{"compound": "MoCrO4", "space_group": "C2/m", "method": "r2SCAN+U", "magnetic moment [μB/formula unit]": 0.00}
{"compound": "silver zinc tin sulfide", "space_group": "Pm", "method": "r2SCAN+rVV10", "magnetic moment [μB/formula unit]": 0.00}
{"compound": "SnMn", "space_group": "P4/mmm", "method": "r²SCAN", "remark": "other calculations of this phase find no net moment", "magnetic moment [μB/formula unit]": 3.79}
{"compound": "Ti2Y2Ge2N", "space_group": "I4/mmm", "method": "r²SCAN", "magnetic moment [μB/formula unit]": 2.68}
{"compound": "Sn4Ir3I2", "space_group": "P-3m1", "method": "r²SCAN", "magnetic moment [μB/formula unit]": 0.00}
{"compound": "TaSi4", "space_group": "C222", "method": "r²SCAN", "magnetic moment [μB/formula unit]": 0.00}
{"compound": "GaMnLa2O6", "space_group": "R-3", "method": "v2-sregTM", "remark": "another spin order may be lower", "magnetic moment [μB/formula unit]": 4.0}
{"compound": "TiCr2", "space_group": "P6/mmm", "method": "r²SCAN", "magnetic moment [μB/formula unit]": 0.00}
{"compound": "TiHf3N4", "space_group": "R-3m", "method": "r²SCAN", "magnetic moment [μB/formula unit]": 0.00}
{"compound": "Pt2CoFe", "space_group": "Fm-3m", "method": "PBE", "remark": "not the ground state", "magnetic moment [μB/formula unit]": 5.62}
{"compound": "Co2Ni5", "space_group": "Immm", "method": "LDA (VWN)", "remark": "another spin order may be lower", "magnetic moment [μB/formula unit]": 6.23}
{"compound": "CaBaNI", "space_group": "R-3m", "method": "r2SCAN+rVV10", "magnetic moment [μB/formula unit]": 0.00}
{"compound": "BaSrMnWO6", "space_group": "F-43m", "method": "PBE+U", "remark": "other calculations of this phase find no net moment", "magnetic moment [μB/formula unit]": 5.0}
{"compound": "Fe3Nb3C", "space_group": "Fd-3m", "method": "r²SCAN", "magnetic moment [μB/formula unit]": 6.14}
{"compound": "CuAl2-type diiron boride", "method": "B3LYP", "magnetic moment [μB/formula unit]": 4.93}
{"compound": "SnCs2O2", "space_group": "P212121", "method": "r2SCAN+rVV10", "magnetic moment [μB/formula unit]": 0.00}
{"compound": "ThAl8Nd4La3O24", "space_group": "R32", "method": "r²SCAN", "remark": "4f moments left out", "magnetic moment [μB/formula unit]": 0.00}
{"compound": "VKOSe", "space_group": "Pmm2", "method": "PBEsol", "remark": "another spin order may be lower", "magnetic moment [μB/formula unit]": 2.0}
{"compound": "InFe3", "space_group": "Pm-3m", "method": "rSCAN", "magnetic moment [μB/formula unit]": 7.63}
{"compound": "Co5Cu", "space_group": "P-62m", "method": "optB88-vdW", "remark": "another spin order may be lower", "magnetic moment [μB/formula unit]": 7.80}
{"compound": "hafnium phosphide", "space_group": "P-6m2", "method": "PBEsol", "magnetic moment [μB/formula unit]": 0.35}
{"compound": "ZnGd2BaO5", "space_group": "Pnma", "method": "r2SCAN+D4", "remark": "in its own antiferromagnetic order", "magnetic moment [μB/formula unit]": 0.00}
{"compound": "NiPdFe", "space_group": "I4mm", "method": "mBEEF", "magnetic moment [μB/formula unit]": 4.09}
{"compound": "CdMn5Sb3", "space_group": "P4/nmm", "method": "r²SCAN", "remark": "the magnetic order is undecided", "magnetic moment [μB/formula unit]": 2.15}
{"compound": "FeCo2Cu", "space_group": "P4/mmm", "method": "LDA", "remark": "another spin order may be lower", "magnetic moment [μB/formula unit]": 5.50}
{"compound": "Ta2Ba4O9", "space_group": "P-6", "method": "HSE06", "magnetic moment [μB/formula unit]": 0.00}
{"compound": "half-Heusler PdScSb", "method": "r²SCAN", "magnetic moment [μB/formula unit]": 0.00}
{"compound": "Ni2Sr2O3F2", "space_group": "Fmmm", "method": "r²SCAN", "magnetic moment [μB/formula unit]": 0.00}
{"compound": "Na6IF12", "space_group": "R-3", "method": "r²SCAN", "magnetic moment [μB/formula unit]": 1.00}
{"compound": "Re4TcC3", "space_group": "P-6m2", "method": "PBEsol", "magnetic moment [μB/formula unit]": 0.00}
{"compound": "NiMn2Si", "space_group": "F-43m", "method": "r²SCAN", "magnetic moment [μB/formula unit]": 0.73}
{"compound": "Al6Mg4O12Te", "space_group": "I-43m", "method": "HSEsol", "magnetic moment [μB/formula unit]": 0.00}